Simulation summary

| Formula | Symmetry | Functional | Result |
|---|---|---|---|
| Pt2FeRe | I4/mmm | DFT-r2SCAN | volume of the unit cell 113.8 Å³; number of atoms in the cell 8 |
| Al4Sr | I4/mmm | revPBE+D3(BJ) | unit-cell volume (Z = 2) 210.4 Å³; volume per atom 21.04 Å³ |
| CdZnMg2S4 | I-4 | DFT-r2SCAN | volume of the conventional unit cell 359.9 Å³; number of atoms in the cell 16; volume per atom 22.49 Å³ |
| CaMnTi(PO4)3 | Cc | r2SCAN+U | unit cell volume 920.2 Å³; number of atoms in the cell 72 |